Simulation summary

When ZnIn2SeS3 [P2/m] is calculated with r2SCAN+rVV10, the elastic constant C46 is -2.4 GPa.

We ran r2SCAN with spin–orbit coupling on K2S2O6 [P321] and found that its valence-band spin splitting Δ_v is 0.00 meV and its energy separation of the spin-split conduction bands is 0.00 meV.

We ran r²SCAN on NaAg2PdCl8 [P2/m] and found that its total magnetic moment per atom is 0.00 μB/atom.

We ran r²SCAN on Gd2HfO5 [Cmcm] and found that its phonon mean free path at 50% cumulative lattice thermal conductivity at 300 K (BTE, r2SCAN) is 50.9 nm and its fractional four-phonon contribution to the inverse lifetime of heat-carrying phonons at 300 K from Boltzmann transport theory at the r2SCAN level is 5.6 %.

When RbSrCO3F [P-6m2] (biaxially strained by +2% in the (10-10) plane) is calculated with M06-SX, the theoretical electronic band gap is 6.09 eV.

When C4H14Br2N2NiO6 [P21/c] is calculated with r2SCAN+U+rVV10, the Pugh's ratio B/G is 2.12, the speed of longitudinal sound waves is 4.28 km/s, the transverse speed of sound is 2.30 km/s, the average sound velocity is 2.57 km/s, the T_D is 360 K and the theoretical minimum κ_L is 1.1 W m⁻¹ K⁻¹.

When Lu4SeSI4 [R-3m] is calculated with r2SCAN+D4, the formation energy from the elements is -1.61 eV atom⁻¹.

We ran r²SCAN on a self-trapped hole in InO [I4/mmm] (remark: no self-trapped carrier was found) and found that its polaron self-trapping energy is 0.00 eV.

We ran r2SCAN+D3(BJ) on Hf2Sn3Te10 [P-3m1] and found that its formation energy from the elements is -0.47 eV atom⁻¹.

When CeRu2B2 [Fddd] is calculated with r²SCAN, the L* (CIELAB colour) is 77, the a* value is 1, the CIELAB b* is 0.00 and the C*_ab is 1.

When Sc2CuZn [Cmcm] is calculated with r²SCAN, the minimum Sc–Cu interatomic distance is 2.72 Å and the minimum Sc–Zn interatomic distance is 2.79 Å.

When PtIrGeSi [Pm] is calculated with r2SCAN+rVV10, the electronic density of states near the Fermi level (within about 0.2 eV) is 0.139 states/eV per atom.

We ran the study of a defect (r2SCAN, against HSE06's band edges, with one trapped carrier's self-interaction removed) on an interstitial H atom in HfSnO4 [Cmmm] and found that its ΔE_f of the defect at midgap under optimal growth conditions for its formation is 0.18 eV.

When Y3Se2 [R-3m] is calculated with r2SCAN+rVV10, the shear modulus μ is 37.8 GPa, the Young's modulus is 95.8 GPa, the Poisson's ratio σ is 0.27, the volumetric mass density is 5.37 g/cc, the bulk modulus −V(∂P/∂V) is 68.9 GPa and the universal anisotropy factor A_U is 1.2.

We ran HSE on NaRa4CuO4(CO3)2 [I-42m] and found that its theoretical electronic band gap is 2.70 eV.

When NaLiZnPbSe4 [Pc] is calculated with HSE, the theoretical E_g^dir is 1.653 eV and the m_h* (harmonic average over directions) is 0.526 m0.

When Hf2ZrGeN4O2 [P4mm] (superlattice, 2/2 stacking) is calculated with HSE, the volumetric mass density is 6.240 g/cc, the average nearest-neighbour interatomic distance is 1.955 Å, the a-axis lattice constant is 3.892 Å, the c-axis lattice parameter is 21.39 Å, the average distance d_avg from Zr to the 5 nearest atoms is 2.094 Å and the average distance d_avg from Ge to the 5 nearest atoms is 1.983 Å.

When the (11-20) surface of SiP2O7 [P6_3/m] (terminated by a half layer of O, with a half layer of O and O beneath) is calculated with r²SCAN, the O surface-atom displacement along the outward normal, referenced to the slab center is 0.15 Å.

When Fe5Sb(PO4)6 [P1] is calculated with r2SCAN+U, the Pugh's ratio B/G is 3.14, the speed of longitudinal sound waves is 7.41 km/s, the transverse speed of sound is 3.50 km/s, the average sound velocity is 3.94 km/s, the T_D is 509 K and the theoretical minimum κ_L is 1.5 W m⁻¹ K⁻¹.

When Cu2CdSnSTe3 [Cm] (at 0.5 GPa) is calculated with r²SCAN, the min. optical phonon freq. at Γ (imag. as negative) is 46.77 cm⁻¹.

We ran r²SCAN on Ta5Mo [P4/mmm] and found that its total magnetic moment per atom is 0.00 μB/atom.

Measurements on Ni on BeO find a work of adhesion of 0.965 J/m² (liquid metal, sessile drop). When Ni(001) on BeO(10−10) (wurtzite structure) is calculated with r2SCAN+rVV10 (remark: this method failed a lab check: a work of adhesion's change between two substrates), the interfacial cleavage energy is 1.11 J/m^2, the work of adhesion (capped at twice the metal surface energy) is 1.11 J/m^2 and the equilibrium contact angle is 128 deg.

When NbSi [Cmcm] is calculated with r²SCAN, the L* (CIELAB colour) is 77, the a* value is -1, the CIELAB b* is 5 and the C*_ab is 5.

When NbMo2 [I4/mmm] is calculated with r²SCAN, the width of the hyperbolic frequency range is 0.00 eV and the average imaginary part of the interband relative permittivity (800–2500 nm) is 40.

When Ga4SnS7 [Pc] is calculated with r²SCAN, the Pugh's ratio B/G is 1.68, the speed of longitudinal sound waves is 4.10 km/s, the transverse speed of sound is 2.36 km/s, the average sound velocity is 2.62 km/s, the T_D is 273 K and the theoretical minimum κ_L is 0.60 W m⁻¹ K⁻¹.

We ran HSE06+BSE on PbTiAs2O8 [C2/m] and found that its exciton binding energy (lowest direct state) is 0.872 eV and its BSE refractive index at 589 nm is 2.182.

We ran r2SCAN+rVV10 on amorphous Si oxynitride with 14% N (remark: a learned potential made the glass; the cells have voids) and found that its amorphous limit of thermal conductivity (Cahill–Pohl) at 300 K is 1.2 W m⁻¹ K⁻¹, its high-temperature minimum thermal conductivity (Cahill model) is 1.4 W m⁻¹ K⁻¹, its longitudinal speed of sound is 6.86 km/s and its v_T is 3.98 km/s.

We ran r2SCAN with spin–orbit coupling on electrons in Mg(AsF6)2 [P-1] and found that its largest ratio of power factor to scattering time at 300 K is 3.9 ×10¹⁰ W/(m K² s), its largest ratio of power factor to scattering time at 600 K is 10 ×10¹⁰ W/(m K² s) and its largest ratio of power factor to scattering time at 900 K is 16 ×10¹⁰ W/(m K² s).

We ran r²SCAN on Y3PdO [Pnma] and found that its formation energy from the elements is -1.66 eV atom⁻¹.

When Bi on the Sc site in BiSc(BO3)2 [R-3] (in the growth limit that most favours this defect) is calculated with r2SCAN with HSE06 band edges (remark: further charges may be stable), the defect formation enthalpy with the Fermi energy at midgap is 0.47 eV.

We ran r²SCAN on EuPtIn [Pnma] and found that its compression modulus is 81 GPa.

We ran r²SCAN on KHC4O4Cl2 [P1] (remark: signs depend on the cell's orientation) and found that its nonlinear optical coefficient d23 is -0.07 pm/V, its nonlinear optical coefficient d12 is 0.03 pm/V, its nonlinear optical coefficient d14 is 0.02 pm/V and its nonlinear optical coefficient d16 is 0.02 pm/V.